Calculated properties

We ran TM on SrZrAs2O8 [C2/m] and found that its volume of the conventional unit cell (Z = 2) is 352.3 Å³.

When hawleyite (CdS) is calculated with GGA-PBE, the unit cell volume is 207.0 Å³ and the number of atoms in the cell is 8.

We ran r²SCAN on Zr2TiAgO [P4/mmm] and found that its conventional cell volume (Z = 1) is 82.40 Å³.

When Hf3Fe4Ge4 [Immm] is calculated with GGA-PBE, the cell volume V (Z = 2) is 334.0 Å³.

When Co4Fe5Ge3O16 [Cm] is calculated with r2SCAN+U, the unit cell volume is 593.6 Å³ and the number of atoms in the cell is 56.

When NaSrLaH6 [P3] is calculated with r²SCAN, the unit cell volume (9 atoms) is 125.0 Å³ and the volume per atom is 13.89 Å³.

When TaZnGaGe [I-4m2] is calculated with r²SCAN, the volume of the unit cell is 124.2 Å³, the number of atoms in the cell is 8 and the volume per atom is 15.52 Å³.

We ran GGA-PBE on LuSc3Mn4Si4 [Pm] and found that its cell volume V is 195.2 Å³ and its number of atoms in the cell is 12.

When FeCo2NiB4 [Pmm2] is calculated with r²SCAN, the volume of the unit cell (8 atoms) is 62.00 Å³.

When C15H13ClN4O [P-1] is calculated with r2SCAN+rVV10, the cell volume is 675.2 Å³ and the number of atoms in the cell is 68.

When B4CN4 [Cm] is calculated with GGA-PBE, the cell volume (36 atoms) is 425.9 Å³.

When Ga2B4As3Sb3 [P3m1] is calculated with r²SCAN, the cell volume is 226.4 Å³, the number of atoms in the cell is 12 and the volume per atom is 18.87 Å³.